| Formula | Functional | Cell volume V (2 atoms) [Å³] | Volume per atom [Å³] |
|---|---|---|---|
| body-centered cubic tantalum | PBEsol | 35.42 | 17.71 |